First-principles data

## CoSbTe3 in Pnma
r2SCAN+rVV10 results
states at Fermi level with spin-orbit coupling: 0.07 per eV per atom

## Ca2CuNSe in P4/mmm
DFT-r2SCAN results
highest polar longitudinal frequency: 732 cm-1

## tetragonal Pb3ZrTi2O9 in #99
DFT-r2SCAN results
volume: 13.5 Å³/atom

## tetragonal FeMoO4Cl in #129
r2SCAN+U results
mean spins with what they induce (Fe): 5 μB

## Si4GeSn3 in Amm2
DFT-HSE06 results
lowest optical phonon at the zone centre (negative if imaginary): 57.59 cm⁻¹

## trigonal HoYGeI2 in #156
r2SCAN+rVV10 results
remark: 4f levels left out
energy above hull: 2 meV/atom
density: 5.98 g/cm³
formation energy with spin-orbit coupling: -1.423 eV/atom

## trigonal YScAg2Sn2(10-10) slab in #156, terminated by Sc (out of YSc) over AgSn
DFT-r2SCAN results
work function: 3.05 eV

## tetragonal Mo2RuAg in #99
PET-OMAD-S (machine-learned potential) results
lowest optical phonon at the zone centre (negative if imaginary): 82.32 cm⁻¹

## monoclinic Sr2YPuO6 in #14
r2SCAN+U results
calculated band gap: 2.02 eV

## rhombohedral Te4O9 in #148
r2SCAN+rVV10 results
vibrational free energy (50 K): 67 meV/atom
vibrational free energy (100 K): 65 meV/atom
vibrational free energy (200 K): 55 meV/atom
vibrational free energy (298 K): 37 meV/atom
vibrational free energy (600 K): -52 meV/atom
vibrational free energy (1000 K): -225 meV/atom

## tetragonal V2WSi2 in #127
DFT-r2SCAN results
bulk modulus: 224 GPa

## tetragonal Fe3Co4Si in #139
DFT-r2SCAN results
shear modulus: 121 GPa
Young's modulus: 305 GPa
Poisson ratio: 0.26
density: 7.97 g/cm³
hydrostatic bulk modulus: 209 GPa
universal anisotropy index: 0.47

## monoclinic Ag2CdHg3Al2S8 in #5
PBE0 results
remark: doubtful: it includes the strain energy of another functional's geometry
energy of mixing from AgCd2AlS4 and AgHg2AlS4 in the Ama2 structure: -2.083 meV/atom

## trigonal K3Li2ScF9 in #164
DFT-r2SCAN results
volume: 13.1 Å³/atom

## rhombohedral CuAl4 in #166
HISS results
density of states within about 0.2 eV of the Fermi level: 0.317 states/eV per atom

## cubic Ca4P2Te in #227
r2SCAN+rVV10 shifted to the HSE06 gap results
direct absorption at 589 nm: 0.00 per μm
efficiency of an ideal solar cell 0.5 μm thick by direct absorption: 6.1 %